DFT results

Formula  Space group  Method  Result
KScCrBr6  C2/c  HSE  calculated VBM–CBM gap 2.89 eV
Ag2MgSiTe4  I-42m  r2SCANh  calculated minimum direct band gap 1.52 eV; calculated E_gap with SO coupling 1.32 eV; crystallographic density D_x 5.18 g/cm3; energy relative to competing phases 16 meV atom⁻¹